Task: estimate the HSE06+D3 result for Be3Te8SeO16F12 (space group P1, triclinic).
Answer: net moment per formula unit 0.00 μB

Task: estimate the DFT-r2SCAN result for post-perovskite CaPtO3.
Answer: total magnetic moment 0.00 μB/formula unit

Q: What does r2SCAN+rVV10 give for SiTe (space group Cmc21, orthorhombic)?
A: The net moment is 0.00 μB/formula unit.

Task: estimate the r2SCAN+U result for Cu(NO3)2 (space group Pbca, orthorhombic) (remark: the magnetic order is undecided).
Answer: magnetic moment 0.00 μB per formula unit

Task: estimate the PBE+D3(BJ) result for RuCoBr6 (space group P-31m, trigonal) (remark: another spin order may be lower).
Answer: net magnetic moment 1.00 μB per formula unit

Task: estimate the DFT-r2SCAN result for LaBC2N2 (space group C2/m, monoclinic).
Answer: net moment 0.00 μB/formula unit

Task: estimate the WC result for ScFeC2 (space group Amm2, orthorhombic) (remark: other calculations of this phase find no net moment).
Answer: magnetic moment per formula unit 0.78 μB

Q: What does DFT-r2SCAN give for Sr5In (space group Cmcm)?
A: The net magnetic moment is 1.01 μB per formula unit.

Q: What does r2SCAN+rVV10 give for SbBSeS3 (space group P-1, triclinic)?
A: The magnetic moment per formula unit is 0.00 μB.

Task: estimate the DFT-r2SCAN result for Na5FeO4 (space group Pmmn, orthorhombic).
Answer: magnetic moment 0.00 μB per formula unit

Task: estimate the DFT-r2SCAN result for Fe3Pd4Si (space group I4/mmm, tetragonal) (remark: not the ground state).
Answer: magnetic moment 0.00 μB per formula unit

Q: What does DFT-r2SCAN give for Ni2ZrAl (space group Fm-3m, cubic)?
A: The total spin moment per formula unit is 0.00 μB.

Task: estimate the DFT-r2SCAN result for VPt2Ge (space group I4/mmm) (remark: not the ground state).
Answer: magnetic moment 1.49 μB per formula unit

Task: estimate the r2SCAN+rVV10 result for CaTaO2N (space group Pmc21, orthorhombic).
Answer: magnetic moment 0.00 μB per formula unit

Task: estimate the DFT-r2SCAN result for LaOI (space group P4/nmm, tetragonal).
Answer: magnetic moment 0.00 μB per formula unit

Q: What does DFT (LDA) give for B2 TiCu (space group Pm-3m)?
A: The magnetic moment is 0.43 μB/formula unit.